[r2SCAN] melt-quenched amorphous Hf0.59Si0.29Y0.12O1.94 (remark: a learned potential made the glass): εs = 13.3
[r2SCAN+U] sodium zirconium vanadium fluoride (NaZr2VF11) [C2/m, No. 12]: effective mass of electrons = 6.20 mₑ